Calculated properties

At the r²SCAN level, HfGe2TiO8 (Cmmm) shows a unit cell volume of 249.9 Å³, a number of formula units Z of 2 and a volume per atom of 10.41 Å³.
At the GGA-PBEsol level, BaCaZr2O6 (I-42m) shows a unit-cell volume of 275.9 Å³ and a number of atoms in the cell of 20.
At the r²SCAN level, Y2CuPtGa4Al8 (I4/mmm) shows a unit-cell volume (32 atoms) of 570.4 Å³ and a volume per atom of 17.83 Å³.
At the GGA-PBEsol level, LaZn4Ag2 (I4/mmm) shows a volume of the unit cell of 245.4 Å³, a number of atoms in the cell of 14 and a volume per atom of 17.53 Å³.
At the MACE-MPA-0 (machine-learned potential) level, AgF3 (P6322) shows a volume of the unit cell (8 atoms) of 117.3 Å³.
According to r²SCAN, Y3Pt4Ge6 (P21/m) has a volume of the conventional unit cell of 494.5 Å³ and a number of formula units Z of 2.
According to r²SCAN, ordered In0.5Ga0.5N (R-3m) has a conventional cell volume (hexagonal axes, 12 atoms) of 131.9 Å³ and a volume per atom of 10.99 Å³.
At the optB86b-vdW level, Mn3N (P6322) (remark: not the ground state) shows a unit cell volume of 76.61 Å³, a number of formula units Z of 2 and a volume per atom of 9.576 Å³.
According to r²SCAN, ZrSi2 (Fddd) has a volume of the conventional unit cell (Z = 8) of 397.7 Å³ and a volume per atom of 16.57 Å³.
At the PET-OMat-S (machine-learned potential) level, BeCd2PbSe4 (Pmm2) shows a volume of the unit cell (Z = 1) of 223.7 Å³.
At the r²SCAN level, SnSi2Ge2 (Cm) shows a volume of the unit cell of 475.5 Å³ and a number of formula units Z of 4.
At the r²SCAN level, MgAl2Se4 (I-42m) shows a unit cell volume (Z = 2) of 354.0 Å³.
At the r2SCAN+rVV10 level, BNH (Cmcm) shows a unit-cell volume of 212.4 Å³ and a number of atoms in the cell of 24.
At the PET-OMAD-S (machine-learned potential) level, Y2SbTe (C2/m) shows a cell volume of 225.4 Å³ and a number of formula units Z of 2.
According to SevenNet-l3i5 (machine-learned potential), Cd2SnGeO6 (R3) has a conventional cell volume (hexagonal axes, 30 atoms) of 356.7 Å³ and a volume per atom of 11.89 Å³.
According to r2SCAN+rVV10, K3Pu3SnS8 (R-3m) has a conventional cell volume (hexagonal axes) of 1247 Å³ and a number of atoms in the cell of 45.
At the r2SCAN+rVV10 level, Ra2MgCl6 (I4/m) shows a unit cell volume of 473.4 Å³ and a number of atoms in the cell of 18.
According to optB88-vdW, V2AlC MAX phase (P63/mmc) has a conventional cell volume (Z = 2) of 95.84 Å³ and a volume per atom of 11.98 Å³.
According to HSE06, Os3As2 (P-3m1) has a cell volume (5 atoms) of 76.45 Å³.
At the GGA-PBEsol level, AuCu3-type YIn3 (Pm-3m) shows a volume of the conventional unit cell of 95.22 Å³ and a number of formula units Z of 1.
At the LDA level, InGaPSb (R3m) shows a conventional cell volume (hexagonal axes) of 633.1 Å³ and a number of atoms in the cell of 24.
At the r²SCAN level, La3Au3Zn8 (Immm) shows a unit cell volume of 551.3 Å³, a number of atoms in the cell of 28 and a volume per atom of 19.69 Å³.
At the r²SCAN level, LaGd4Y3O8Te2F4 (Amm2) shows a unit-cell volume of 731.3 Å³ and a number of atoms in the cell of 44.
At the HSE06 level, MgGeP2 (P-4m2) shows a cell volume (4 atoms) of 87.46 Å³.